First-principles data

Zr5Al3 (space group I4/mcm) was studied in DFT-r2SCAN, where its average Bader volume of Zr equals 18.7 Å3 and its average Bader volume of Al equals 24.1 Å3.
tetragonal FeTaHf (space group I4mm) was studied in DFT-r2SCAN, where its average Bader volume of Hf equals 15.2 Å3, its average Bader volume of Ta equals 18.7 Å3 and its average Bader volume of Fe equals 16.0 Å3.